First-principles data

Task: estimate the a learned potential, harmonic, at constant volume, without any electrons' part, on a structure that the potential relaxed and DFT didn't result for dysprosium gallium oxide (Dy₃Ga₅O₁₂) (Ia3̄d, cubic).
Answer: harmonic phonon heat capacity at 298 K calculated with a machine-learned potential 378 J/(mol K)

Q: What does a learned potential, harmonic, at constant volume, without any electrons' part, on a structure that the potential relaxed and DFT didn't give for zinc manganese sulfide (Zn₃MnS₄) (I4̄2m, tetragonal)?
A: The harmonic phonon heat capacity at 298 K calculated with a machine-learned potential is 180.0 J/(mol K).

Q: What does a learned potential, harmonic, at constant volume, on a structure that the potential relaxed and DFT didn't give for Ba₂Mg(BO₃)₂ (R3̄m, rhombohedral)?
A: The harmonic phonon heat capacity at 298 K calculated with a machine-learned potential is 187 J/(mol K).

Q: What does a learned potential, harmonic, at constant volume, without any electrons' part, on a structure that the potential relaxed and DFT didn't give for palmierite-type Ba₃V₂O₈?
A: The harmonic phonon heat capacity at 298 K calculated with a machine-learned potential is 254 J/(mol K).

Q: What does a learned potential, harmonic, at constant volume, without any electrons' part, on a structure that the potential relaxed and DFT didn't give for Nb3Te2 (I4/mmm)?
A: The harmonic phonon heat capacity at 298 K calculated with a machine-learned potential is 119.0 J/(mol K).

Q: What does a learned potential, harmonic, at constant volume, without any electrons' part, on a structure that the potential relaxed and DFT didn't give for C₂F₆ (C2/m, monoclinic)?
A: The harmonic phonon heat capacity at 298 K calculated with a machine-learned potential is 120.8 J/(mol K).

Q: What does a learned potential, harmonic, at constant volume, without any electrons' part, on a structure that the potential relaxed and DFT didn't give for InSb₂S₄Cl (C2/m, monoclinic) (element: Cl)?
A: The harmonic phonon heat capacity at 298 K calculated with a machine-learned potential is 185.6 J/(mol K).

Q: What does PET-MAD, harmonic, at constant volume, on a structure that the potential relaxed and DFT didn't give for zinc hafnium oxide (Zn₂HfO₄) (Pnnm, orthorhombic)?
A: The harmonic phonon heat capacity at 298 K calculated with a machine-learned potential is 137.2 J/(mol K).